Simulation summary

NiGe$_{2}$ in Cmce, single arsenic impurity atom | r2SCAN meta-GGA (remark: it replaces Ge) | heat of solution at saturation 0.31 eV | change of volume 2.0 Å³ per solute atom
L12 NiPt3 in Pm-3m, dilute Cu solute | r2SCAN meta-GGA (remark: it replaces Ni) | heat of solution at saturation -0.06 eV | change of volume 0.7 Å³ per solute atom
AlTi$_{3}$C$_{4}$ in Pm$\bar{3}$m, single silicon impurity atom | r2SCAN meta-GGA (remark: it replaces Al) | heat of solution at saturation 0.50 eV | change of volume -2.6 Å³ per solute atom
Ir$_{3}$Ca$_{5}$O$_{12}$ in P$\bar{6}$2m, single vanadium impurity atom | r2SCAN meta-GGA (remark: it replaces Ir) | heat of solution at saturation 1.30 eV | change of volume -2.6 Å³ per solute atom | solute moment 0.7 μB